Computed values

We ran r2SCAN+rVV10 on Tl2(OH)Br in P21/m and found that its energy above hull is 18 meV/atom, its cohesive energy is 3.17 eV/atom, its density is 7.57 g/cm³ and its formation energy with spin-orbit coupling is -0.834 eV/atom.

We ran r2SCAN with HSE06 band edges on P on N's site in Ca3VN3 in Cmcm (site 8g at 0.19 0.62 0.25) and found that its transition level above valence band (+1/0) is 0.22 eV, its transition level below conduction band (+1/0) is 1.66 eV, its transition level above valence band (0/-1) is 1.71 eV and its transition level below conduction band (0/-1) is 0.17 eV.

When AgAsLiMnTe₄ in I-4 is calculated with LAK, the density of states within about 0.2 eV of the Fermi level is 0.099 states/eV per atom, the spin polarisation near the Fermi level is -42.61 % and the largest spin moment on one atom is 4.239 μB.

We ran r2SCAN on ZrTiN2 in I41/amd and found that its elastic constant (C11) is 561 GPa, its elastic constant (C12) is 125 GPa, its elastic constant (C13) is 127 GPa, its elastic constant (C33) is 567 GPa, its elastic constant (C44) is 141 GPa and its elastic constant (C66) is 140 GPa.